With DFT (PBE), we obtain for orthorhombic Co₂Pt₂Zn (Immm) a conventional cell volume of 135.2 Å³ and a number of atoms in the cell of 10.
With r²SCAN+rVV10, we obtain for monoclinic NbIr₅ (P2/m) a conventional cell volume (Z = 1) of 87.19 Å³ and a volume per atom of 14.53 Å³.
Calculations on Zr2S (P63/mmc) with mBEEF yield a conventional cell volume of 121.6 Å³ and a number of atoms in the cell of 6.
Calculations on MgNb2O5 (Cmcm) with DFT (PBEsol) yield a conventional cell volume (Z = 4) of 450.6 Å³.
Calculations on orthorhombic Sr₂TiSnO₆ (Amm2) with MACE-MPA-0 (machine-learned potential) yield a conventional cell volume of 263.4 Å³ and a number of formula units Z of 2.
Calculations on TiNbAl6 (P4/mmm) with PET-OMat-S (machine-learned potential) yield a conventional cell volume of 127.4 Å³ and a number of formula units Z of 1.
With r²SCAN+D3(BJ), we obtain for BaRaCaWO6 (F-43m) a conventional cell volume (Z = 4) of 598.4 Å³.
Calculations on rhombohedral InGa₂B₂Sb₅ (R3m) with HSE06 hybrid DFT yield a conventional cell volume (hexagonal axes, 30 atoms) of 763.1 Å³ and a volume per atom of 25.44 Å³.
With r2SCAN meta-GGA, we obtain for Na2Mg3Cl8 (R-3m) a conventional cell volume (hexagonal axes) of 914.2 Å³, a number of formula units Z of 3 and a volume per atom of 23.44 Å³.
Calculations on tetragonal Be₂PbSiP₄ (I4̄) with SG4 yield a conventional cell volume of 290.5 Å³, a number of formula units Z of 2 and a volume per atom of 18.16 Å³.
Calculations on KCl with PBE+D3(BJ) yield a conventional cell volume of 247.8 Å³ and a number of atoms in the cell of 8.
With GFN1-xTB (tight binding), we obtain for rock-salt TiN (Fm-3m) a conventional cell volume (Z = 4) of 73.40 Å³ and a volume per atom of 9.175 Å³.
Calculations on orthorhombic Sr₃CeS₇ (Imm2) with r²SCAN+rVV10 yield a conventional cell volume of 549.3 Å³, a number of atoms in the cell of 22 and a volume per atom of 24.97 Å³.
With r2SCAN meta-GGA, we obtain for tetragonal WPt₂Cd (P4/mmm) a conventional cell volume of 64.67 Å³ and a number of atoms in the cell of 4.
With r2SCAN meta-GGA, we obtain for tetragonal RhIr₄CuIn₂B₂ (P4/mbm) a conventional cell volume of 265.4 Å³ and a number of formula units Z of 2.
With r2SCAN meta-GGA, we obtain for tetragonal Sc₄RuZn (P4/mmm) a conventional cell volume of 122.0 Å³, a number of formula units Z of 1 and a volume per atom of 20.33 Å³.